Calculated properties

Calculations on trigonal F5ORu2 (P3121, no. 152) with DFT-r2SCAN yield an E above hull of 0.0 meV per atom, a cohesive energy per atom of 4.27 eV per atom and a ρ_calc of 5.38 g/cm^3.
With r²SCAN+rVV10, we obtain for monoclinic As4Ge2Sr3 (C2/c, no. 15) a germanium 4s occupation number per atom of 1.3, a centre of gravity of the occupied Ge 4s states with respect to the top of the valence band of -8.99 eV, a germanium 4p occupation number per atom of 2.5, an arsenic 4s occupation number per atom of 1.7, a centre of gravity of the occupied As 4s states with respect to the top of the valence band of -9.90 eV and an arsenic 4p occupation number per atom of 4.3.
Calculations on SrAu2SiSe4 (I222) with r²SCAN + SOC yield a bandgap (r2SCAN, SOC included) of 0.92 eV.
Calculations on the hydrogen interstitial (H_i) in rhombohedral Mg3O6Te (R3, no. 146) with r²SCAN with HSE06 band edges yield a N_unpaired (q = +1) of 0.00, a N_unpaired (q = 0) of 1 and a N_unpaired (q = -1) of 0.00.
With HSEsol, we obtain for a freestanding sheet of Se2Ta (parallel-stacked bilayer with Se directly above non-interfacial Se) a workfunction of 4.83 eV.
Calculations on rhombohedral Na2O6PuSc (R-3, no. 148) with DFT-r2SCAN yield an in-plane (ab) electron effective mass of 4.0 m0 and a conduction-band effective mass along c of 6.6 m0.
Calculations on PaIrAl5 (P4/mmm) with DFT-r2SCAN yield a density of states at the Fermi level with spin-orbit coupling of 0.64 per eV per atom.
Calculations on monoclinic Au2BaGeS2Se2 (C2, no. 5) with r²SCAN and r²SCAN+rVV10 yield a high-frequency dielectric constant ε∞ of 6.77, an ionic dielectric constant of 5.67, a refractive index of 2.60, a birefringence of 0.323, a reflectivity below the band gap of 0.198 and an electronic dipole polarizability of 32.8 Å³ per formula unit.
Calculations on an In6S7 (001) [P21/m]/InS (010) [Pnnm] stack with r²SCAN+rVV10 with HSE06 band edges yield a valence-band edge of the film above that of the substrate of 0.476 eV and a conduction-band edge of the film above that of the substrate of -0.706 eV.
Calculations on tetragonal MgRu4Sn6 (I-42m, no. 121) with DFT-r2SCAN yield a ruthenium 4d occupation number per atom of 7.6, a DOS-weighted average of E − EF over occupied Ru 4d states of -2.05 eV, a tin 5s occupation number per atom of 1.4, a DOS-weighted average of E − EF over occupied Sn 5s states of -7.25 eV, a tin 5p occupation number per atom of 2.5 and a DOS-weighted average of E − EF over occupied Sn 5p states of -2.93 eV.
With AM05, we obtain for rhombohedral La2NaO6Ta (R3, no. 146) (remark: doubtful) a CBM effective mass of 2.96 m0.
Calculations on rhombohedral LaO2Y (R-3m, no. 166) with PBEsol+U yield a frequency of the lowest Γ-point optical mode (negative values denote imaginary frequencies) of 94.00 1/cm.
With r²SCAN+rVV10 shifted to the HSE06 gap, we obtain for monoclinic BaCaGeSe4 (P21/m, no. 11) a principal refractive index at 589 nm (46° from a) of 2.53, a refractive index at 589 nm at 29° to the c axis of 2.57 and an index of refraction along b at a wavelength of 589 nm of 2.58.
With DFT-r2SCAN, we obtain for Ag3HgRu4O12 (C2/m) a decomposition energy (negative if stable) of 29 meV per atom and a total density of states (TDOS) at EF of 0.42 per eV per atom.
Calculations on monoclinic Ga4SSeTe2 (Pm, no. 6) (uniaxially strained by -1% along [010]) with rev-vdW-DF2 yield an average volume per atom of 27.1 Å^3/atom.
With AM05, we obtain for rhombohedral Al7N4Sb3 (R3m, no. 160) (remark: doubtful) a density of states within about 0.4 eV of the Fermi energy of 0.200 states/eV per atom.
With DFT-r2SCAN, we obtain for monoclinic Au5Sb (C2/m, no. 12) a Vzz(Sb) of 3.36 ×10²¹ V/m², an electric field gradient asymmetry η at the antimony nucleus of 0.17, a modulus of the antimony nuclear quadrupole coupling e²Qq/h of 44.1 MHz and a highest zero-field quadrupole resonance frequency of the Sb nuclei of 13.1 MHz.
Calculations on Sr3LaCd4 (P4/mmm) with DFT-r2SCAN yield an on-site magnetic moment m_La of 0.15 μB.
Calculations on interstitial Li in Sr2(NO3)(OH)3 (P-62m) (in equilibrium with the phases into which the crystal would decompose) with r²SCAN with HSE06 band edges yield a charge-state +1 formation energy (EF at the VB maximum) of -1.16 eV and a charge-state 0 formation energy (EF at the VB maximum) of 1.65 eV.
With DFT-HSE06, we obtain for a nitrogen dopant on a sulfur site (N_S) in rhombohedral HfS2 (R-3m, no. 166) (6c position, (x, y, z) = (0, 0, 0.21)) (remark: further charges may be stable) a (0/-1) level relative to the valence band maximum of 0.03 eV and a (0/-1) level's depth below the conduction band minimum of 1.79 eV.
Calculations on NaIn4 (I4/mmm) with DFT-r2SCAN yield a net magnetic moment μ of 0.00 μB/atom.
Calculations on cubic BaBiK (F-43m, no. 216) with PET-OMat-S+D3(BJ) (machine-learned potential) yield a frequency of the lowest Γ-point optical mode (negative values denote imaginary frequencies) of 81.76 1/cm, an average lattice thermal conductivity at room temperature of 2.675 W/(m·K) and a lattice thermal conductivity (κxx + κyy + κzz)/3 at room temperature with one isotope per element of 2.679 W/(m·K).
Calculations on tetragonal CoPt9V2 (P4/mmm, no. 123) with DFT-r2SCAN yield an atomisation energy per atom including spin-orbit effects of 5.40 eV per atom.
With DFT-r2SCAN, we obtain for orthorhombic HfNb2P (Cmcm, no. 63) (at 5 gigapascals) a longest center-to-vertex distance in the Hf coordination polyhedron of 3.473 angstrom and a relative volume variation of -2.578 %.
Calculations on tetragonal F10Mg3Rb4 (I4/mmm, no. 139) with DFT-r2SCAN yield an E above hull of 0.0 meV per atom, a cohesive energy per atom of 4.46 eV per atom and a ρ_calc of 4.06 g/cm^3.
With r²SCAN+U, we obtain for cubic sodium tungsten bronze (NaO3W) an average interband dielectric loss factor ε″ over the 800–2500 nm band of 17.
With r²SCAN + SOC, we obtain for electrons in La4Te3S4 (C2/m) a peak τ-scaled power factor σS²/τ at room temperature of 37 ×10¹⁰ W/(m K² s), a peak τ-scaled power factor σS²/τ at 600 K of 53 ×10¹⁰ W/(m K² s) and a peak τ-scaled power factor σS²/τ at 900 K of 59 ×10¹⁰ W/(m K² s).
Calculations on Rh3IrPt4 (C2/m) with DFT-r2SCAN yield an Im ε_inter at ħω = 3 eV of 12 and an Im ε_inter at ħω = 5 eV of 4.2.
Calculations on monoclinic Ag2CuO7P2 (C2/c, no. 15) with DFT-r2SCAN yield a mass-specific isochoric heat capacity at 298 K of 0.462 J g⁻¹ K⁻¹.
With DFT-HSE06, we obtain for tetragonal ClCsK2O (P4/mbm, no. 127) a calculated band gap Eg of 1.95 eV.
Calculations on an InSe (0001) [P63/mmc]/SrMg2Bi2 (0001) [P-3m1] stack with r²SCAN+rVV10 with HSE06 band edges yield a valence-band edge of the film above that of the substrate of -1.78 eV and a conduction-band edge of the film above that of the substrate of -1.22 eV.
With DFT-PBEsol, we obtain for YGaCl6 (R-3) (on the lattice of BiGaCl6) (remark: doubtful) a harmonic average of the effective mass of holes over crystal directions of 1.038 m0.